Calculated properties

Formula & Space group & Functional & Compression modulus [GPa] \\
\hline
MgLi₂O₂ & P6₃/mmc, no. 194 & r2SCAN+rVV10 & 102 \\